DFT results

crystal & symmetry & case & functional & result \\
\hline
At1 Li1 O6 Ra2 & Fm-3m, cubic & - & r²SCAN & d_NN(At–O) 2.00 angstrom; d_NN(Li–O) 2.25 angstrom; d_NN(Ra–O) 3.01 angstrom \\
Ba2 F1 La1 O3 & P4/nmm, tetragonal & - & GGA-PBEsol & electron band mass 0.76 m_0 \\
Mg0.367Zn0.633SiAs2 & I-42d, tetragonal & randomly substituted solid solution & r²SCAN & mixing energy per atom (ΔE_mix) 8.7 meV per atom; symmetric Margules parameter W 0.150 eV per shared site; D_calc 4.27 g/cm^3; relative excess volume V^E/V_Vegard 0.0 % \\
Hg1 N3 & P21/c, monoclinic & - & r2SCAN+rVV10 & number of 5d electrons per mercury atom in filled states 9.9; occupied Hg 5d band center relative to the valence band maximum -5.67 eV; number of 2p electrons per nitrogen atom in filled states 3.2; occupied N 2p band center relative to the valence band maximum -4.76 eV \\
Ba1 Ga1 Sb1 & P3m1, trigonal & - & r2SCAN+rVV10 & c_V(298 K) 0.222 J/g·K \\
Bi1 C2 Sb1 Zr4 & P-6m2, hexagonal & - & r²SCAN & electronic density of states N(E_F) with SO coupling 0.48 per eV per atom \\
Ge1 In2 O7 Sn1 & Cm, monoclinic & - & SG4 & electron band mass 0.23 m_0 \\
At1 Br1 Ca1 & C2/m, monoclinic & - & r2SCAN+rVV10 & E_form -1.93 eV/atom \\